m-zirconia, Ti_Zr
functional: DFT-HSE06
remark: the host may rearrange around Ti_Zr(+2)
μ_spin(q = +2): 2 μB

4H-silicon carbide, Si-site vanadium paired with antisite C on the Si sublattice
functional: DFT-HSE06
μ_spin(q = +1): 0 μB
μ_spin(q = 0): 1 μB
μ_spin(q = -1): 2 μB

zinc-blende GaAs (F-43m), As on Ga's site next to Be on Ga's site
functional: DFT-HSE06
μ_spin(q = +1): 0 μB
μ_spin(q = 0): 1 μB
μ_spin(q = -1): 0 μB

IGZO (P2/m, monoclinic), F_i-Al_Zn, modeled as an ordered alloy
functional: DFT-HSE06
remark: the host may rearrange around Al_Zn–F_i(+1)
μ_spin(q = +1): 1 μB